Au2 Nb3 S6 Te1 (P-62m, #189)
functional: WC
unit-cell volume: 224.5 Å³
number of atoms in the cell: 12

Ba1 Ca1 Fe1 H6 (F-43m, #216)
functional: LDA
unit-cell volume: 398.1 Å³
number of atoms in the cell: 36
volume per atom: 11.06 Å³

Ga2 Li2 Pb1 Sn1 (P6_3mc, #186)
functional: PBE
unit-cell volume (Z = 2): 274.8 Å³

Ca1 Na1 Sb1 (P4/nmm, #129)
functional: MACE-MPA-0 (machine-learned potential)
unit-cell volume: 202.3 Å³
number of atoms in the cell: 6

ordered MnSi0.5Ge0.5 (P2_1, #4)
functional: r²SCAN
remark: doubtful
unit-cell volume (8 atoms): 101.0 Å³

Bi1 Er2 Te1 (R-3m, #166)
functional: PBEsol
unit-cell volume (hexagonal axes, Z = 3): 365.5 Å³

RhCu5 (Cmmm)
functional: PBEsol
unit-cell volume: 141.2 Å³
number of formula units Z: 2
volume per atom: 11.76 Å³

cubic perovskite CsCdBr3
functional: r²SCAN
unit-cell volume: 170.2 Å³
number of formula units Z: 1

AgCu2Al (Pmmn)
functional: r²SCAN
unit-cell volume: 108.8 Å³
number of formula units Z: 2

RaTiO3 (Pm-3m)
functional: PET-MAD-S 1.6 (machine-learned potential)
unit-cell volume (Z = 1): 66.73 Å³

Cd3 O8 Sn3 Zn2 (C2, #5)
functional: SevenNet-0+D3(BJ) (machine-learned potential)
unit-cell volume (32 atoms): 487.4 Å³

C18H13BrSe (P-1, #2)
functional: r2SCAN+rVV10
unit-cell volume: 679.1 Å³
number of atoms in the cell: 66

NbVIr2O8 (Immm)
functional: r²SCAN
unit-cell volume: 259.0 Å³
number of atoms in the cell: 24

Ba1 Bi1 Cu1 Te3 (P2_1/m, #11)
functional: r²SCAN
unit-cell volume: 408.8 Å³
number of atoms in the cell: 12

Ba1 O9 Te1 W2 (P2_1, #4)
functional: r²SCAN
unit-cell volume: 367.1 Å³
number of formula units Z: 2

Al1 Ga2 N3 (Immm, #71)
functional: LDA
unit-cell volume: 106.7 Å³
number of atoms in the cell: 12

Lu4In4AlGaN10 (Pm)
functional: PET-MAD-S 1.6 (machine-learned potential)
unit-cell volume: 240.4 Å³
number of formula units Z: 1

Ba2 F2 O2 (C2/m, #12)
functional: r²SCAN
unit-cell volume: 226.1 Å³
number of formula units Z: 2
volume per atom: 18.84 Å³

Cr2 Li3 Te6 U1 (C2/m, #12)
functional: r2SCAN+rVV10
unit-cell volume: 606.0 Å³
number of formula units Z: 2
volume per atom: 25.25 Å³

Cs2 Sn1 Te4 Zn1 (I-42m, #121)
functional: PET-OMat-S (machine-learned potential)
unit-cell volume: 649.0 Å³
number of formula units Z: 2

B19 MgCd
functional: r2SCAN+rVV10
unit-cell volume: 82.32 Å³
number of formula units Z: 2
volume per atom: 20.58 Å³

Cl8 O5 Sb6 (P1, #1)
functional: r2SCAN+D4
unit-cell volume (19 atoms): 455.4 Å³
volume per atom: 23.97 Å³

Al1 C1 N3 P2 (P2_1/m, #11)
functional: r²SCAN
unit-cell volume (Z = 2): 147.3 Å³

Cl4 Cs2 O2 Os1 (C2/m, #12)
functional: PBE
unit-cell volume (Z = 2): 559.4 Å³